Simulation summary

AuCu$_{3}$Y$_{2}$ in Imm2 | r²SCAN | plasma frequency: 4.03 eV | rms Fermi velocity: 4.96 ×10⁵ m/s | resistivity times mean free path: 15.9 ×10⁻¹⁶ Ω m² | lowest plasma frequency: 3.42 eV | highest plasma frequency: 4.38 eV | resistivity times mean free path along best axis: 14.2 ×10⁻¹⁶ Ω m²
Sn$_{3}$Rh$_{2}$Hf$_{3}$ in P$\bar{6}$2m | r²SCAN | field gradient Vzz (Sn): -9.76 ×10²¹ V/m² | field gradient's asymmetry (Sn): 0.28